Simulation summary

With DFT-PBEsol, we obtain for the Co₄Ni(0 0 1) surface (Immm) (18.3 Å thin film) an average distance from each atom to its closest neighbor of 2.405 Å, a slab thickness between the outermost nuclei of 16.91 Å and a minimum atomic pair distance r_min of 2.351 Å. With r2SCAN+D3(BJ), we obtain for a sheet of V₂MoS₆ (C2/m) (2 ML) an average distance from each atom to its closest neighbor of 2.308 Å, a separation of the outermost nuclei along the surface normal of 9.128 Å and a mean interlayer distance of 5.981 Å. With DFT-PBEsol, we obtain for Ca₂PBr (R3̄m) (constrained to the Ca₂PI lattice) an average distance from each atom to its closest neighbor of 2.963 Å and a mean Br-site bond distance (CN = 6) of 3.303 Å. Calculations on LiFeF6 (R-3) (+5.4% shear strain between [0001] and [11-20]) with DFT-HSE06 yield an average distance from each atom to its closest neighbor of 1.771 Å, a d_min(F–first shell) of 1.738 Å and a longest center-to-vertex distance in the F coordination polyhedron of 1.740 Å. With DFT-r2SCAN, we obtain for Ta₂C (R3̄m) (constrained to the Zr₂C lattice) an average distance from each atom to its closest neighbor of 2.260 Å and a mean Ta-site bond distance (CN = 3) of 2.260 Å. Calculations on ScZrSnN (P6̄m2) (constrained to the ScTiSnN lattice) with DFT-r2SCAN yield an average distance from each atom to its closest neighbor of 2.380 Å and a mean Zr-site bond distance (CN = 3) of 2.262 Å. Calculations on Sc₆AlSn (P4/mmm) (sheared by +3% between the [001] and [100] axes) with DFT-r2SCAN yield an average distance from each atom to its closest neighbor of 3.091 Å, a d_min(Al–first shell) of 3.068 Å and a longest center-to-vertex distance in the Al coordination polyhedron of 3.161 Å. Calculations on the B2 ThSe(1 1 0) surface (10.2 Å thin film) with DFT-r2SCAN yield an average distance from each atom to its closest neighbor of 3.102 Å, a slab thickness between the outermost nuclei of 7.743 Å and a minimum atomic pair distance r_min of 3.073 Å.